Bi2W2O9 (Pbcn), at 300 K; r2SCAN; cubic-to-harmonic force ratio in percent at classical thermal displacements: 13; percent 4-phonon contribution to τ⁻¹ of heat-carrying phonons: 14; percentage contribution of tunneling to thermal conductivity: 31
La<sub>4</sub>SiAs<sub>2</sub> (I-42d); r²SCAN+rVV10; interband ε<sub>2</sub> at 0.5 eV: 29; interband ε<sub>2</sub> at 0.75 eV: 9.0; interband ε<sub>2</sub> at 1 eV: 11; interband ε<sub>2</sub> at 1.25 eV: 19; interband ε<sub>2</sub> at 1.5 eV: 19; interband ε<sub>2</sub> at 2 eV: 7.7
CsErZnSe3 (Cmcm), interstitial H, in the growth that favours it most; r²SCAN+rVV10 with HSE06 band edges; formation energy (charge +1, Fermi level at VBM): 0.58 eV; formation energy (charge 0, Fermi level at VBM): 2.69 eV; formation energy (charge -1, Fermi level at VBM): 3.94 eV
ZnS (P3m1); r2SCAN; highest linear electro-optical (Pockels) coefficient: 2.04 pm/V; largest product of the cubed refractive index and the Pockels coefficient: 25.9 pm/V; max. EO figure of merit n³r/ε<sub>r</sub> (ε<sub>r</sub> parallel to the field): 3.01 pm/V
Sr<sub>2</sub>NiRh<sub>3</sub>Sn<sub>4</sub> (P-4m2); r2SCAN; Ni NQCC (absolute value): 2.95 MHz; highest nuclear quadrupole resonance frequency of nickel: 1.47 MHz
Ge<sub>7</sub>C (Pmm2), biaxially strained by +3% in the (010) plane; optB88-vdW; near-Fermi-level density of states (DOS, window half-width ≈ 0.2 eV): 0.085 states/eV per atom
Fe<sub>2</sub>B<sub>7</sub> (Pbam), neutral missing iron atom (v<sub>Fe</sub>), 4g site at (0.11, 0.97, 0), under Fe-rich conditions; r2SCAN; defect formation energy (no ionic relaxation): 1.71 eV; ΔM<sub>net</sub>: 1.3 μB
K<sub>2</sub>AgAuSe<sub>2</sub> (P-6m2); r2SCAN; D<sub>calc</sub>: 5.492 g/cm³; mean nearest-neighbour distance: 2.894 Å; cell parameter a: 4.501 Å; c-axis lattice parameter: 9.323 Å; ⟨d<sub>NN</sub>⟩ (Se site, 3-fold coordination): 2.599 Å
Ca<sub>2</sub>HfPt<sub>7</sub>As<sub>3</sub> (I-4m2); r2SCAN (remark: metallic, and in good metals electrons carry most of the heat); Pugh's ratio B/G: 3.17; longitudinal wave velocity: 4.01 km s⁻¹; transverse sound velocity: 1.89 km s⁻¹; Debye velocity: 2.12 km s⁻¹; θ<sub>Debye</sub>: 239 K; κ<sub>min</sub>: 0.62 W/(m K)
CoNi5 (C2/m), (001) surface, ending in half a plane of Ni over Ni, Ni and Co; r2SCAN; vacuum work function: 4.54 eV
Au<sub>4</sub>In (1 1 1) surface (C2/m), top layer Au<sub>4</sub>In, then Au<sub>4</sub>In; r2SCAN; vacuum work function: 4.87 eV
RhIr2Pd (R-3m); r2SCAN; V<sub>zz</sub>(Rh): 1.81 ×10²¹ V/m²; (V<sub>xx</sub> − V<sub>yy</sub>)/V<sub>zz</sub> at the Rh site: 0.00; V<sub>zz</sub>(Pd): 2.59 ×10²¹ V/m²; (V<sub>xx</sub> − V<sub>yy</sub>)/V<sub>zz</sub> at the Pd site: 0.00; Pd NQCC (absolute value): 41.3 MHz; highest nuclear quadrupole resonance frequency of palladium: 12.4 MHz
MgGa2GeO6 (C2/c), (010) surface, 10.4 Å film; HSEsol; surface ionization potential (IP): 8.72 eV
SrCa<sub>2</sub>O<sub>3</sub> (10-10) surface (P-3m1), 9.0 Å thick film; HSE06; surface electron affinity: 2.16 eV
a-O<sub>60</sub>Al<sub>40</sub>, carbon at an interstitial site (C<sub>i</sub>), ⟨…⟩ over sites; HSE06 (remark: this method failed its lab check; a learned potential made the glass); Hubbard correlation energy U_eff of the center with charge +2: 3.12 eV; Hubbard correlation energy U_eff of the center with charge +1: -0.54 eV; Hubbard correlation energy U_eff of the center with charge 0: 0.88 eV; Hubbard correlation energy U_eff of the center with charge -1: 0.33 eV; Hubbard correlation energy U_eff of the center with charge -2: 0.28 eV
ordered Mg<sub>0.5</sub>Zn<sub>0.5</sub>Se (I-42d), electron transport; HSE06 with spin–orbit coupling; max. power factor/τ (T = 300 K): 1.7 ×10¹⁰ W/(m K² s); max. power factor/τ (T = 600 K): 4.7 ×10¹⁰ W/(m K² s); max. power factor/τ (T = 900 K): 8.4 ×10¹⁰ W/(m K² s)